First-principles data

Y2(CN2)NCl (Cmmm) by r²SCAN → hull distance 0.0 meV per atom, atomisation energy per atom 6.08 eV/atom, crystal density 4.05 g/cm3
La2Ti3O9 (P2_1) by r²SCAN → hull distance 90 meV per atom, atomisation energy per atom 6.88 eV/atom, crystal density 4.75 g/cm3
Sr2PuO5 (C2/c) by r2SCAN+U → hull distance 0.0 meV per atom, crystal density 6.48 g/cm3
BaCu4VO(PO4)4 (P42_12) by r2SCAN+U → hull distance 0.0 meV per atom, crystal density 4.24 g/cm3
CuRe2(NH3)4O8 (P-1) by r2SCAN+U+rVV10 → hull distance 8 meV per atom, crystal density 3.82 g/cm3, heat of formation with spin-orbit effects included -0.954 eV/atom
KSr2LaTe4 (P2/m) by r2SCAN+rVV10 → hull distance 44 meV per atom, atomisation energy per atom 4.23 eV/atom, crystal density 4.83 g/cm3, heat of formation with spin-orbit effects included -1.842 eV/atom
TlAgCa2Cl6 (R3) by r2SCAN+rVV10 → hull distance 46 meV per atom, atomisation energy per atom 3.81 eV/atom, crystal density 3.68 g/cm3, heat of formation with spin-orbit effects included -2.007 eV/atom
BaGa2O3S (Imm2) by r²SCAN → hull distance 14 meV per atom, atomisation energy per atom 4.93 eV/atom, crystal density 4.85 g/cm3
Rb2SeO4 (Pnma) by r²SCAN → hull distance 0.0 meV per atom, atomisation energy per atom 3.75 eV/atom, crystal density 3.93 g/cm3; vs observed: density 3.9 g/cm³ (rhombic)
B-Nb2O5 by r²SCAN → hull distance 0.0 meV per atom, atomisation energy per atom 6.76 eV/atom, crystal density 5.22 g/cm3; vs observed: density 5.29 g/cm³ (B, X-ray); Nb2O5 (phase not stated): cohesive energy 6.85 eV per atom (atomization enthalpy at 298 K, from measured heats, thermochemical cycle)
NaCaRhH6 (F-43m) by r²SCAN → hull distance 0.0 meV per atom, atomisation energy per atom 3.09 eV/atom, crystal density 3.11 g/cm3
K3Ir2O6 (R-3) by r²SCAN → hull distance 0.0 meV per atom, atomisation energy per atom 4.36 eV/atom, crystal density 5.55 g/cm3, heat of formation with spin-orbit effects included -1.299 eV/atom
NaCaCeCl6 (P-31c) by r2SCAN+U → hull distance 38 meV per atom, crystal density 2.62 g/cm3
Fr2CuMoCl6 (Fm-3m) by r2SCAN+U+rVV10 → hull distance 31 meV per atom, crystal density 5.23 g/cm3, heat of formation with spin-orbit effects included -1.570 eV/atom
Cd2O(OH)2 (P-3m1) by r2SCAN+rVV10 → hull distance 30 meV per atom, atomisation energy per atom 3.46 eV/atom, crystal density 5.99 g/cm3
Na4Np3PuTe8 (R-3m) by r2SCAN+rVV10 → hull distance 0.0 meV per atom, atomisation energy per atom 4.04 eV/atom, crystal density 6.58 g/cm3